Simulation summary

When Rb2MgTlSb2 (Ibam) is calculated with r2SCAN+rVV10, the partial DOS of Tl 6s states at EF per eV and Tl atom is 0.20, the partial DOS of Tl 6p states at EF per eV and Tl atom is 0.038, the partial DOS of Sb 5s states at EF per eV and Sb atom is 0.004 and the partial DOS of Sb 5p states at EF per eV and Sb atom is 0.24.
We ran r²SCAN on HoPdSn (P-62m) and found that its partial DOS of Ho 5d states at EF per eV and Ho atom is 0.39, its partial DOS of Pd 4d states at EF per eV and Pd atom is 0.13, its partial DOS of Sn 5s states at EF per eV and Sn atom is 0.033 and its partial DOS of Sn 5p states at EF per eV and Sn atom is 0.24.